Computed values

Formula & Symmetry & Functional & Result \\
\hline
LaNi$_4$Rh & Cmmm & r2SCAN & worst-axis resistivity scaling figure of merit ρ$_0$ × λ 13.9 ×10⁻¹⁶ Ω m²; spin polarization of the current -6 % \\
La2Mg3Ni2Zn & Cm & r2SCAN & worst-axis resistivity scaling figure of merit ρ$_0$ × λ 34.4 ×10⁻¹⁶ Ω m² \\
YbOs$_2$Al$_{10}$ & Cmcm & r2SCAN & worst-axis resistivity scaling figure of merit ρ$_0$ × λ 43.7 ×10⁻¹⁶ Ω m² \\
Ba2Au6InGe & C2/m & r2SCAN & worst-axis resistivity scaling figure of merit ρ$_0$ × λ 38.8 ×10⁻¹⁶ Ω m² \\